{"formula": "NbMn2S6", "sg": "C2/m, No. 12", "xc": "DFT (LDA)", "calculated E_g [eV]": 0.00}
{"formula": "SiS2", "sg": "P2_1/c, No. 14", "xc": "DFT-HSE06", "calculated E_g [eV]": 3.97}